According to r2SCAN meta-GGA, TlSr2Nb3O10 (space group P4/mmm, #123) has a number of 2p electrons per oxygen atom in filled states of 4.9 and a barycentre of the filled part of the O 2p band referenced to the valence band edge Ev of -2.15 eV.